First-principles data

formula	symmetry	case	method	result
CdSnSb2	R3m	(11-20) surface, 6.9 Å film	DFT (PBEsol)	mean nearest-neighbour distance 2.790 Å; height difference between the highest and lowest nuclei in the film 5.349 Å; shortest interatomic distance d_min 2.757 Å
SiC (carborundum)	P-6m2	(11-20) face, 9.3 Å thick layer	DFT (PBE)	mean nearest-neighbour distance 1.707 Å; height difference between the highest and lowest nuclei in the film 8.045 Å; shortest interatomic distance d_min 1.364 Å
C2TiW	P-6m2	cell parameters taken from WMoC2	DFT (PBEsol)	mean nearest-neighbour distance 2.177 Å; average nearest-neighbor distance at the 6-coordinate Ti site 2.204 Å
BaZrO3 (barium zirconium oxide)	I4/mcm	(100) face, 6.0 Å thick layer	DFT (r2SCAN)	mean nearest-neighbour distance 2.120 Å; height difference between the highest and lowest nuclei in the film 4.822 Å; shortest interatomic distance d_min 1.920 Å
InNSc3	Pm-3m	cell parameters taken from La3InN	DFT (PBEsol)	mean nearest-neighbour distance 2.742 Å; average nearest-neighbor distance at the 2-coordinate Sc site 2.532 Å
InLaN3Sc	I4mm	cell parameters taken from YScInN3	DFT (PBEsol)	mean nearest-neighbour distance 2.147 Å; average nearest-neighbor distance at the 6-coordinate La site 2.389 Å
HgZnSe2	P3m1	on the lattice of HgZnS2	DFT (PBEsol)	mean nearest-neighbour distance 2.384 Å; average nearest-neighbor distance at the 4-coordinate Se site 2.442 Å
GaN2Y	P3m1	cell parameters taken from InGaN2	DFT (PBEsol)	mean nearest-neighbour distance 1.972 Å; average nearest-neighbor distance at the 4-coordinate Y site 2.145 Å